Simulation summary

* La2Rh4AlSi3 (#115): r2SCAN bulk modulus 145 GPa
* Ba2TiS4 (#62), Ho atom occupying a Ba lattice site (Ho_Ba), site 4c at 0.02 0.25 0.17: r2SCAN+rVV10 with HSE06 band edges (remark: further charges may be stable; 4f levels left out) donor level (+1/0) above Ev 2.48 eV, donor level (+1/0) below Ec 0.48 eV